Computed values

## monoclinic Zn2Mn3O8 [C2/m]
r2SCAN+U results
net moment: 0.69 μB/atom